First-principles data

CeCsSe4Si (P212121) was studied in r²SCAN+rVV10, where its C11 equals 36.2 GPa, its C12 equals 12.6 GPa, its C13 equals 10.9 GPa, its C22 equals 54.2 GPa, its C23 equals 9.6 GPa and its C33 equals 41.5 GPa.

As2LiNaS4 (P1) was studied in r²SCAN, where its C45 equals -0.5 GPa, its C46 equals -0.2 GPa and its C56 equals 0.4 GPa.

Within r²SCAN+rVV10, MgIn2Te4 (I-4) is found to have a C16 of 0.4 GPa.

Ba3Si3Zn (Imm2) was studied in r²SCAN, where its C44 equals 23.4 GPa, its C55 equals 15.0 GPa and its C66 equals 35.3 GPa.

Sc4SnTe3 (I4/mmm) was studied in r²SCAN+rVV10, where its C11 equals 171 GPa, its C12 equals 20.7 GPa, its C13 equals 21.4 GPa, its C33 equals 148 GPa, its C44 equals 26.5 GPa and its C66 equals 26.7 GPa.

Ca3MgAl8 (R3m) was studied in r²SCAN, where its C11 equals 112 GPa, its C12 equals 37.8 GPa, its C13 equals 35.6 GPa, its C33 equals 117 GPa, its C44 equals 35.3 GPa and its C14 equals 2.9 GPa.

Within r²SCAN+rVV10, C2F6MgO6S2 (R-3) is found to have a C15 of 0.6 GPa.

Within r²SCAN+rVV10, Ba2O8Te3 (C2/c) is found to have a C46 of 1.1 GPa.

Within r²SCAN, BaMg3Pt2 (C2/m) is found to have a C44 of 31.7 GPa, a C55 of 18.0 GPa, a C66 of 27.1 GPa, a C15 of -1.0 GPa, a C25 of 0.0 GPa and a C35 of -0.6 GPa.

Within r²SCAN, Sr2InAl7 (P-4m2) is found to have a C11 of 86.4 GPa, a C12 of 41.8 GPa, a C13 of 29.4 GPa, a C33 of 129 GPa, a C44 of 28.9 GPa and a C66 of 30.9 GPa.

Within r²SCAN+rVV10, C6H14ClGdN10O7 (P-1) is found to have a C11 of 33.8 GPa, a C12 of 15.5 GPa, a C13 of 10.8 GPa, a C22 of 67.8 GPa, a C23 of 14.2 GPa and a C33 of 42.2 GPa.

AlSc2Zr (P4/mmm) was studied in r²SCAN, where its C11 equals 137 GPa, its C12 equals 31.4 GPa, its C13 equals 67.5 GPa, its C33 equals 95.8 GPa, its C44 equals 83.4 GPa and its C66 equals 54.5 GPa.

C6H4N2S2 (P21/c) was studied in r²SCAN+rVV10, where its C46 equals 2.6 GPa.

Within r²SCAN, O9Sr3W2 (C2/c) is found to have a C44 of 56.7 GPa, a C55 of 54.4 GPa, a C66 of 70.4 GPa, a C15 of -13.2 GPa, a C25 of 5.9 GPa and a C35 of 2.4 GPa.

Within r²SCAN, GaLa2Rh (P21/m) is found to have a C46 of -1.1 GPa.

BaSr2CaAg (P4/mmm) was studied in r²SCAN, where its C11 equals 33.1 GPa, its C12 equals 9.7 GPa, its C13 equals 8.7 GPa, its C33 equals 33.3 GPa, its C44 equals 9.0 GPa and its C66 equals 7.6 GPa.

Within r²SCAN, RhSn2SrZn (P4/nmm) is found to have a C11 of 106 GPa, a C12 of 39.2 GPa, a C13 of 63.5 GPa, a C33 of 111 GPa, a C44 of 17.9 GPa and a C66 of 22.0 GPa.

Ag2CuY8 (C2/m) was studied in r²SCAN, where its C44 equals 30.9 GPa, its C55 equals 12.5 GPa, its C66 equals 28.8 GPa, its C15 equals -0.7 GPa, its C25 equals 0.3 GPa and its C35 equals -4.0 GPa.

GeRh2Sc (I4/mmm) was studied in r²SCAN, where its C11 equals 258 GPa, its C12 equals 164 GPa, its C13 equals 142 GPa, its C33 equals 255 GPa, its C44 equals 81.6 GPa and its C66 equals 138 GPa.

OsP4Ru (P2/m) was studied in r²SCAN, where its C46 equals 1.1 GPa.

C14 Laves phase NbFe2 (P63/mmc) was studied in r²SCAN, where its C11 equals 308 GPa, its C12 equals 111 GPa, its C13 equals 98.6 GPa, its C33 equals 333 GPa and its C44 equals 79.4 GPa.

BiO4Te (C2) was studied in r²SCAN, where its C11 equals 160 GPa, its C12 equals 44.1 GPa, its C13 equals 82.7 GPa, its C22 equals 108 GPa, its C23 equals 56.7 GPa and its C33 equals 120 GPa.

Sc4TiN4 (I4/m) was studied in r²SCAN, where its C11 equals 343 GPa, its C12 equals 85.1 GPa, its C13 equals 101 GPa, its C33 equals 339 GPa, its C44 equals 119 GPa and its C66 equals 140 GPa.

Within r²SCAN+rVV10, C10H11BrO3 (Cc) is found to have a C11 of 22.7 GPa, a C12 of 8.1 GPa, a C13 of 12.2 GPa, a C22 of 19.3 GPa, a C23 of 9.1 GPa and a C33 of 20.0 GPa.

Within r²SCAN+rVV10, Ca3Cu2Mg2Sb4 (P-3m1) is found to have a C11 of 118 GPa, a C12 of 38.4 GPa, a C13 of 25.3 GPa, a C33 of 74.6 GPa, a C44 of 33.5 GPa and a C14 of 2.7 GPa.

Chevrel-phase Mo6S8Y was studied in r²SCAN, where its C15 equals 4.3 GPa.

AuCuS4 (P2/c) was studied in r²SCAN, where its C11 equals 121 GPa, its C12 equals 41.0 GPa, its C13 equals 40.1 GPa, its C22 equals 47.0 GPa, its C23 equals 40.3 GPa and its C33 equals 140 GPa.

Within r²SCAN+rVV10, C26H16N6 (P-1) is found to have a C45 of 0.0 GPa, a C46 of -5.1 GPa and a C56 of -1.8 GPa.

AlBiSr2Te5 (Cmc21) was studied in r²SCAN+rVV10 and r²SCAN, where its C44 equals 13.9 GPa, its C55 equals 32.4 GPa and its C66 equals 18.5 GPa.

Al2Cu2FeHf2Pd (P-4m2) was studied in r²SCAN, where its C11 equals 235 GPa, its C12 equals 88.4 GPa, its C13 equals 128 GPa, its C33 equals 199 GPa, its C44 equals 73.6 GPa and its C66 equals 37.8 GPa.

Ca2CrO6Sc (P21/c) was studied in r²SCAN+U, where its C44 equals 103 GPa, its C55 equals 89.2 GPa, its C66 equals 99.2 GPa, its C15 equals -0.1 GPa, its C25 equals 6.9 GPa and its C35 equals -15.1 GPa.

Mg2CdZn2Te5 (I-4m2) was studied in r²SCAN+rVV10 and r²SCAN, where its C11 equals 71.3 GPa, its C12 equals 22.9 GPa, its C13 equals 37.2 GPa, its C33 equals 60.2 GPa, its C44 equals 22.0 GPa and its C66 equals 10.0 GPa.